DFT results

Task: estimate the r2SCAN meta-GGA result for CdSbP (C2) (+0.5% uniaxial strain along [100]).
Answer: lowest optical phonon at the zone centre (negative if imaginary) 49.14 cm⁻¹

Task: estimate the HSE06 hybrid DFT result for ordered Zr$_{0.75}$Ti$_{0.25}$O$_{2}$ (P$\bar{4}$3m, #215).
Answer: lowest optical phonon at the zone centre (negative if imaginary) 139.7 cm⁻¹

Q: What does DFT-LDA give for CdO (cadmium oxide) (P6$_{3}$mc, #186)?
A: The lowest optical phonon at the zone centre (negative if imaginary) is 35.67 cm⁻¹.

Task: estimate the PET-OMat-S (machine-learned potential) result for MoP (P-6m2) (+1% biaxial strain in the (11-20) plane).
Answer: lowest optical phonon at the zone centre (negative if imaginary) 356.8 cm⁻¹

Task: estimate the HSE06 hybrid DFT result for ordered Cd$_{0.2}$Zn$_{0.8}$S (R3m, #160) (fixed CdZn$_{4}$Se$_{5}$ cell).
Answer: lowest optical phonon at the zone centre (negative if imaginary) 42.63 cm⁻¹

Task: estimate the r2SCAN meta-GGA result for CaBi$_{2}$O$_{6}$ (calcium bismuth oxide) (P$\bar{3}$1m, #162) ((0001) plane strained biaxially by +1%).
Answer: lowest optical phonon at the zone centre (negative if imaginary) 74.91 cm⁻¹

Q: What does r2SCAN meta-GGA give for ZrRhAu2 (P4/mmm)?
A: The lowest optical phonon at the zone centre (negative if imaginary) is 81.84 cm⁻¹.

Task: estimate the r2SCAN meta-GGA result for Zr$_{5}$C (zirconium carbide) (R$\bar{3}$m, #166).
Answer: lowest optical phonon at the zone centre (negative if imaginary) 39.94 cm⁻¹

Q: What does DFT (PBEsol) give for ordered Ga$_{0.5}$Sc$_{0.5}$N (C2/m, #12)?
A: The lowest optical phonon at the zone centre (negative if imaginary) is 81.37 cm⁻¹.

Task: estimate the DFT (PBEsol) result for HfNiBi (F-43m) (+1.5% biaxial strain in the (110) plane).
Answer: lowest optical phonon at the zone centre (negative if imaginary) 126.3 cm⁻¹

Q: What does r2SCAN meta-GGA give for Ru$_{2}$LaSi$_{2}$N (I4/mmm, #139) (+1.5% strain applied along the [110] axis)?
A: The lowest optical phonon at the zone centre (negative if imaginary) is 52.11 cm⁻¹.

Q: What does r2SCAN+D3(BJ) give for BaBi$_{2}$O$_{4}$ (barium bismuth oxide) (C2/m, #12) ((100) plane strained biaxially by +2.4%)?
A: The lowest optical phonon at the zone centre (negative if imaginary) is 36.22 cm⁻¹.

Q: What does GFN1-xTB (tight binding) give for GeBi$_{4}$Te$_{7}$ (P$\bar{3}$m1, #164) (+4.5% [1$\bar{1}$00]/[0001] shear strain)?
A: The lowest optical phonon at the zone centre (negative if imaginary) is -156.4 cm⁻¹.

Q: What does DFT (PBEsol) give for Sr$_{2}$ScAgO$_{4}$ (strontium scandium silver oxide) (P4/mmm, #123)?
A: The lowest optical phonon at the zone centre (negative if imaginary) is 55.29 cm⁻¹, the mean electronic relative permittivity is 4.624, the long-wavelength refractive index (mean over directions) is 2.150 and the birefringence (extraordinary less ordinary index) is 0.077.

Task: estimate the DFT (PBEsol) result for LiTaF$_{6}$ (lithium tantalum fluoride) (Fm$\bar{3}$m, #225) (fixed LiVF$_{6}$ cell).
Answer: lowest optical phonon at the zone centre (negative if imaginary) -77.08 cm⁻¹, mean electronic relative permittivity 2.143, long-wavelength refractive index (mean over directions) 1.464 and birefringence (extraordinary less ordinary index) 0.000

Q: What does PET-OMat-S (machine-learned potential) give for HfGeO$_{4}$ (I4$_{1}$/amd, #141)?
A: The lowest optical phonon at the zone centre (negative if imaginary) is 126.3 cm⁻¹, the mean lattice thermal conductivity at 300 K is 11.01 W/(m K), the lattice thermal conductivity across the c axis at 300 K is 10.19 W/(m K), the lattice thermal conductivity along the c axis at 300 K is 12.64 W/(m K) and the mean lattice thermal conductivity at 300 K with a single isotope of each element is 11.09 W/(m K).